Task: estimate the PET-OMat-S (machine-learned potential) result for Co4As4SeS3 (space group R3).
Answer: C44 105.1 GPa, maximum phonon frequency at Γ (simulation cell) 364.3 cm⁻¹, Poisson's ratio (Voigt–Reuss–Hill average) 0.215, polycrystalline longitudinal sound velocity 6.191 km/s, polycrystalline transverse sound velocity 3.730 km/s and Debye temperature from elastic constants 499.4 K

Task: estimate the HSEsol result for Co2MgSi2Sr (space group P-3m1, #164) (remark: doubtful).
Answer: C44 42.00 GPa, Poisson's ratio (Voigt–Reuss–Hill average) 0.148, polycrystalline longitudinal sound velocity 5.368 km/s, polycrystalline transverse sound velocity 3.450 km/s and Debye temperature from elastic constants 431.2 K

Q: What does PET-OMat-S (machine-learned potential) give for Au2LaSi2 (space group P4/nmm, #129)?
A: The C44 is 52.65 GPa, the Poisson's ratio (Voigt–Reuss–Hill average) is 0.330, the polycrystalline longitudinal sound velocity is 4.007 km/s, the polycrystalline transverse sound velocity is 2.017 km/s and the Debye temperature from elastic constants is 248.1 K.

Q: What does PET-OMAD-S (machine-learned potential) give for As2B5N2P (space group R3m, #160)?
A: The C44 is 122.7 GPa, the Poisson's ratio (Voigt–Reuss–Hill average) is 0.295, the hardness (Vickers, empirical estimate) is 13.13 GPa, the polycrystalline longitudinal sound velocity is 8.293 km/s, the polycrystalline transverse sound velocity is 4.469 km/s and the Debye temperature from elastic constants is 688.8 K.